{"formula": "In0.5Ga0.5As0.625Sb0.375/AlAs0.1875Sb0.8125 on AlAs0.1875Sb0.8125(001)", "xc": "HSE06 + spin-orbit coupling", "Ec(second layer) - Ec(first layer) [eV]": 0.991, "Ev(first layer) - Ev(second layer) [eV]": 0.218, "calculated bandgap of the first layer [eV]": 0.283, "calculated bandgap of the second layer [eV]": 1.492}
{"formula": "SbN2Se2", "sg": "C2/m", "xc": "r²SCAN+rVV10", "n(Sb 5s) per atom summed over filled states": 1.7, "mean energy of the filled antimony 5s states measured from the Fermi level [eV]": -9.27, "n(Sb 5p) per atom summed over filled states": 2.1, "mean energy of the filled antimony 5p states measured from the Fermi level [eV]": -4.14, "n(N 2p) per atom summed over filled states": 3.0, "mean energy of the filled nitrogen 2p states measured from the Fermi level [eV]": -6.71}